PBEsol predicts that a neutral niobium-site vacancy (v_Nb) in Nb2 Si2 V1 (P4/mbm, no. 127) (30-atom supercell, referenced to the pure elements) has an E_f of 2.82 eV.
PBEsol predicts that a neutral Ga vacancy (9-fold site) in Sr2ZnGa2 (C2/m) (30-atom cell, from the pure elements) has an E_f of 1.15 eV.
r²SCAN gives a neutral nitrogen-site vacancy (V_N) (next to 3 Al, 2 Sc and 1 Y) in Al2 N4 Sc1 Y1 (C2/m, no. 12) (32-atom supercell, referenced to the pure elements) an E_f of 4.19 eV.
OFR2 predicts that a neutral Ge-on-Pt antisite (5-fold site) in La2Pt3AgGe4 (P-4m2) (30-atom cell, from the pure elements) (remark: doubtful: it includes the strain energy of another functional's geometry) has an E_f of 1.58 eV.